{"formula": "HfZr2TiSe8", "sg": "Amm2", "xc": "SevenNet-l3i5 (machine-learned potential)", "volume of the conventional unit cell [Å³]": 653.6, "number of formula units Z": 2, "volume per atom [Å³]": 27.23}